Calculated properties

r2SCAN meta-GGA predicts that full-Heusler TiFe$_{2}$Ge (space group Fm$\bar{3}$m) has a computed direct gap E$_{g}$^dir of 0.56 eV.

HSE06 hybrid DFT predicts that IrScTe (space group F$\bar{4}$3m) has a computed direct gap E$_{g}$^dir of 0.19 eV.

HSE06 hybrid DFT predicts that AlIrTiMg (space group F$\bar{4}$3m) has a computed direct gap E$_{g}$^dir of 1.82 eV.

HSE06 hybrid DFT predicts that BeK$_{3}$F$_{5}$ (space group I4/mcm) has a computed direct gap E$_{g}$^dir of 8.64 eV.

r2SCAN+U predicts that Co$_{2}$Si$_{5}$O$_{12}$ (space group I222) has a computed direct gap E$_{g}$^dir of 4.00 eV.

HSE06 hybrid DFT gives Cs2AuCdSb (space group P63/mmc) a computed direct gap E$_{g}$^dir of 0.70 eV.

HSE06 hybrid DFT gives SbSBr (antimony sulfobromide) (space group Pnma) a computed direct gap E$_{g}$^dir of 2.57 eV. Measurements on it find a band gap of 2.22 eV (SbSI type).

r2SCAN meta-GGA gives CdMgPbO$_{4}$ (space group Cmc2$_{1}$) a computed direct gap E$_{g}$^dir of 1.23 eV.